Computed values

formula & space group & system & method & remark & result \\
\hline
monoclinic Ba2RhZn2 & C2/m, No. 12 & - & r2SCAN meta-GGA & - & hyperbolic spectral bandwidth Δ(ħω) 0.00 eV; mean imaginary part of the interband dielectric function from 800 to 2500 nm 28 \\
trigonal RbNa3Ag8 & P3m1, No. 156 & spin-orbit: if heavy & r²SCAN with the coupling to phonons & - & r2SCAN electronic specific heat coefficient γ, including any spin-orbit correction 9.50 mJ/(mol K²) \\
monoclinic C17H15NS & P21, No. 4 & - & r²SCAN+rVV10 & - & density-of-states mass of conduction electrons 9.1 m_e; conduction band effective density of states N_c at 300 K 6.8e+20 cm^-3; energy separation to the next conduction band 0.00 eV; hole effective mass 3.4 m_e; hole density-of-states effective mass 4.2 m_e; effective density of states in the valence band at 300 K 2.1e+20 cm^-3 \\
orthorhombic GePS & Pnna, No. 52 & - & r²SCAN+rVV10 & - & formation energy relative to the convex hull 0.0 meV/atom; E_coh per atom 3.79 eV/atom; theoretical density 3.34 g/cc \\
hexagonal Gd2OSeF2 & P63/m, No. 176 & - & r2SCAN meta-GGA & - & density-of-states mass of conduction electrons 27 m_e; conduction band effective density of states N_c at 300 K 3.5e+21 cm^-3; energy of the next same-spin conduction band above the lowest conduction band 0.00 eV; hole effective mass 2.1 m_e; hole density-of-states effective mass 5.0 m_e; effective density of states in the valence band at 300 K 2.8e+20 cm^-3 \\
orthorhombic WPt & Pmma, No. 51 & - & DFT-LDA & doubtful: the average over energy may be far from the value at the Fermi level itself, and can even change the other way & average DOS within approximately ±0.2 eV of the Fermi level 0.642 states/eV per atom \\
monoclinic HfCrZn11 & C2/m, No. 12 & - & r2SCAN meta-GGA & - & electric field gradient (EFG) V_zz at hafnium nuclei -12.5 ×10²¹ V/m²; η_Q(Hf) 0.37; magnitude of C_Q(Hf) 1019 MHz; maximum hafnium nuclear quadrupole resonance (NQR) frequency 215 MHz; electric field gradient (EFG) V_zz at chromium nuclei -1.11 ×10²¹ V/m²; η_Q(Cr) 0.64 \\
monoclinic KCON5 & P21/c, No. 14 & - & r2SCAN meta-GGA & - & formation energy relative to the convex hull 569 meV/atom; E_coh per atom 4.41 eV/atom; theoretical density 2.17 g/cc \\